{"compound": "TaNb2Sn", "space_group": "P42/mmc", "method": "r2SCAN", "electron phonon coupling lambda": 1.40, "three lowest branches share of lambda [%]": 32, "superconducting temperature [K]": 14, "superconducting temperature anisotropic [K]": 15, "superconducting temperature by McMillan's formula [K]": 14, "superconducting temperature by Allen and Dynes formula [K]": 15, "experiment": "TaNb2Sn (Pm-3n): superconducting temperature 16.4 K"}
{"compound": "SrMgPd", "space_group": "Pnma", "method": "r2SCAN", "electron phonon coupling lambda": 0.19, "three lowest branches share of lambda [%]": 18, "superconducting temperature [K]": 0.00, "superconducting temperature anisotropic [K]": 0.00, "Sommerfeld coefficient with phonon enhancement [mJ/(K² mol of formula units)]": 3.4, "states of both spins at Fermi level [per eV per atom]": 0.40}
{"compound": "MnFeNi₆", "space_group": "P4/mmm", "method": "PBEsol", "electron phonon coupling lambda (carriers by spin, minority)": 0.22, "transport electron phonon coupling (carriers by spin, minority)": 0.24}
{"compound": "Cu₂Sb", "space_group": "P4/nmm", "method": "r2SCAN", "electron phonon coupling lambda": 0.32, "three lowest branches share of lambda [%]": 29, "superconducting temperature [K]": 0.00, "superconducting temperature anisotropic [K]": 0.00, "Sommerfeld coefficient with phonon enhancement [mJ/(K² mol of formula units)]": 2.5, "states of both spins at Fermi level [per eV per atom]": 0.27, "experiment": "superconducting temperature 0.085 K"}
{"compound": "ScIr3B", "space_group": "Pm-3m", "method": "r2SCAN", "electron phonon coupling lambda": 0.38, "three lowest branches share of lambda [%]": 43, "superconducting temperature [K]": 0.17, "superconducting temperature anisotropic [K]": 0.22, "superconducting temperature by McMillan's formula [K]": 0.17, "superconducting temperature by Allen and Dynes formula [K]": 0.17}